First-principles data

Task: estimate the r2SCAN+U result for NiAl₄GeO₉ [Cc].
Answer: bulk modulus 244 GPa

Task: estimate the PET-MAD-S 1.6 (machine-learned potential) result for Nb₂Ga₃ [P1̄].
Answer: bulk modulus 128 GPa

Task: estimate the r2SCAN result for YZr₂NiCu₂Al₃ [Amm2].
Answer: bulk modulus 119 GPa

Task: estimate the PBEsol result for Ta₂WRu [F4̄3m].
Answer: bulk modulus 269 GPa

Task: estimate the r2SCAN result for Ag₂MnTi₂S₆ [P3̄1m].
Answer: bulk modulus 62 GPa

Task: estimate the PBEsol result for Sr₂ZrAlO₆ [Fm3̄m].
Answer: bulk modulus 162 GPa

Task: estimate the r2SCAN result for C14 CeOs₂.
Answer: bulk modulus 218 GPa

Task: estimate the r2SCAN result for Ba₃Sn₅ [Cmcm].
Answer: bulk modulus 32 GPa

Task: estimate the r2SCAN result for Hf₂NbMn₈Al [P3m1].
Answer: bulk modulus 87 GPa

Task: estimate the r2SCAN result for Sc₆Ru₅Ag [Immm].
Answer: bulk modulus 140 GPa

Task: estimate the r2SCAN+rVV10 result for Cd4TeSeS2 [I-42m].
Answer: bulk modulus 55 GPa

Q: What does r2SCAN give for NiInCr₄Se₈ [F4̄3m]?
A: The bulk modulus is 73 GPa.

Task: estimate the rVV10 result for ordered In₀.₂₅Ga₀.₇₅SeI [P1].
Answer: bulk modulus 18 GPa

Q: What does PET-OMAD-S (machine-learned potential) give for ordered TiPtSi₀.₇₅Ge₀.₂₅ [P4̄3m]?
A: The bulk modulus is 170 GPa.

Q: What does r2SCAN give for Ti3Cu2Ga4 [C2/m]?
A: The bulk modulus is 134 GPa.

Q: What does r2SCAN give for YPtAlO₅ [Pbam]?
A: The bulk modulus is 182 GPa.

Q: What does r2SCAN give for NbWB₂ [Amm2]?
A: The bulk modulus is 315 GPa.

Task: estimate the r2SCAN result for tungsten disilicide [Cccm].
Answer: bulk modulus 235 GPa
Experiment gives WSi2 (I4/mmm) a bulk modulus of 222 GPa.

Q: What does r2SCAN give for Ni₈Zn₂Sn [C2/m]?
A: The bulk modulus is 184 GPa.

Task: estimate the r2SCAN+rVV10 result for Zr₂PSe₂ [R3̄m].
Answer: bulk modulus 50 GPa

Task: estimate the r2SCAN result for ZrMn₂Ni₉ [P4/mmm].
Answer: bulk modulus 182 GPa

Q: What does r2SCAN give for LaMgPd₂Zn₂ [P3̄m1]?
A: The bulk modulus is 86 GPa.

Task: estimate the r2SCAN result for Mn₂Co₃Ga [P3̄m1].
Answer: bulk modulus 177 GPa

Q: What does PBEsol give for Sr₂AsBr [R3̄m]?
A: The bulk modulus is 30 GPa.